{"formula": "Pd₆InBi", "sg": "P4/mmm, tetragonal", "xc": "DFT-r2SCAN", "conventional cell volume [Å³]": 132.7, "number of atoms in the cell": 8}
{"formula": "MnSbO₄", "sg": "P2/c, monoclinic", "xc": "HISS", "unit cell volume [Å³]": 128.2, "number of atoms in the cell": 12}
{"formula": "CrNiP", "sg": "P6̄2m, hexagonal", "xc": "DFT-r2SCAN", "conventional cell volume [Å³]": 107.5, "number of atoms in the cell": 9}
{"formula": "InGa2AlSb4", "sg": "R3m", "xc": "AM05", "volume of the unit cell (hexagonal axes) [Å³]": 731.8, "number of formula units Z": 3}
{"formula": "InGa2AlAs4", "sg": "R3m", "xc": "r2SCAN+D3(BJ)", "volume of the conventional unit cell (hexagonal axes) [Å³]": 571.8, "number of atoms in the cell": 24, "volume per atom [Å³]": 23.82}
{"formula": "La₃Ag", "sg": "P4/mmm, tetragonal", "xc": "DFT-r2SCAN", "unit cell volume (4 atoms) [Å³]": 129.0}
{"formula": "Mg2CdZnSe4", "sg": "Amm2", "xc": "DFT-PBEsol", "cell volume (16 atoms) [Å³]": 410.3}
{"formula": "wurtzite mercury sulfide", "sg": "P6₃mc, hexagonal", "xc": "Stillinger-Weber (force field)", "volume of the conventional unit cell [Å³]": 100.5, "number of atoms in the cell": 4}
{"formula": "HfRh2Zn", "sg": "Pmmm", "xc": "r2SCAN+SOC", "cell volume V (Z = 1) [Å³]": 60.79}
{"formula": "InAg6Al", "sg": "P-6m2", "xc": "MACE-MPA-0 (machine-learned potential)", "cell volume V [Å³]": 144.6, "number of atoms in the cell": 8}
{"formula": "L12 TiAl3", "sg": "Pm-3m", "xc": "revTPSS", "cell volume V (4 atoms) [Å³]": 61.64}
{"formula": "Ti2CSi", "sg": "Pmmn", "xc": "PET-MAD-S 1.6 (machine-learned potential)", "unit cell volume [Å³]": 105.4, "number of atoms in the cell": 8}